Calculated properties

r2SCAN run on AgCoSe2 (P21/m) finished: colour CIELAB (L*) = 73, colour CIELAB (a*) = -3, colour CIELAB (b*) = 7, colour CIELAB (C*) = 7
r2SCAN run on Pd2Au (I4/mmm) finished: colour CIELAB (L*) = 84, colour CIELAB (a*) = 0.00, colour CIELAB (b*) = 6, colour CIELAB (C*) = 6